Computed values

r2SCAN gives tetragonal YScV2O8 [I-4m2] an occupation n_4d per Y atom of 1.1, a DOS-weighted average of E − E_VBM over occupied Y 4d states of -2.68 eV, an occupation n_3d per Sc atom of 1.1, a DOS-weighted average of E − E_VBM over occupied Sc 3d states of -2.57 eV, an occupation n_3d per V atom of 2.9 and a DOS-weighted average of E − E_VBM over occupied V 3d states of -3.12 eV.